According to r2SCAN+rVV10, an Im-3m K(110)/F-43m GaP(110) stack has a shortest film–substrate distance of 3.12 angstrom and a dipole potential step across the interface of -2.64 eV.

According to r2SCAN+rVV10, P63/mmc C(0001) on P21/m TiS3(001) has a shortest film–substrate distance of 3.43 angstrom and a dipole potential step across the interface of -0.73 eV.

At the r2SCAN+rVV10 level, a Pm-3m TbHg(110)/I4_1/amd YPO4(110) stack shows a shortest film–substrate distance of 2.38 angstrom and a dipole potential step across the interface of 0.24 eV.

At the r2SCAN+rVV10 level, a P4mm PbTiO3(210)/I-43m Li3NbO4(100) stack shows a shortest film–substrate distance of 1.91 angstrom.

According to r2SCAN+rVV10, an Im-3m Ta(110)/P4_2/mbc SeO2(100) stack has a shortest film–substrate distance of 1.90 angstrom and a dipole potential step across the interface of -0.88 eV.

At the r2SCAN+rVV10 level, a P4_2/mnm GeO2(100)/Fd-3m Si(100) stack shows a shortest film–substrate distance of 1.68 angstrom and a dipole potential step across the interface of 1.07 eV.

At the r2SCAN+rVV10 level, a Fm-3m ZrB12(100)/P-3m1 BaMg2P2(0001) stack shows a shortest film–substrate distance of 1.96 angstrom and a dipole potential step across the interface of 2.05 eV.

According to r2SCAN+rVV10, a Fm-3m TiN(100)/F-43m GaP(110) stack has a shortest film–substrate distance of 2.63 angstrom and a dipole potential step across the interface of -1.65 eV.

At the r2SCAN+rVV10 level, P4/mmm TiAl(001) on P4/nmm Bi2OS2(001) shows a shortest film–substrate distance of 2.51 angstrom and a dipole potential step across the interface of 0.935 eV.

According to r2SCAN+rVV10, a Fm-3m Au(111)/R-3 ZnPdF6(0001) stack has a shortest film–substrate distance of 2.63 angstrom and a dipole potential step across the interface of -3.06 eV.

At the r2SCAN+rVV10 level, a P6_3/mmc V2AlC(0001)/R3m MoS2(0001) stack shows a shortest film–substrate distance of 2.28 angstrom and a dipole potential step across the interface of 0.10 eV.

At the r2SCAN+rVV10 level, P6/mmm NbAu2(10-10) on P-1 HfZrO4(110) [baddeleyite (110)] shows a shortest film–substrate distance of 2.07 angstrom and a dipole potential step across the interface of 1.13 eV.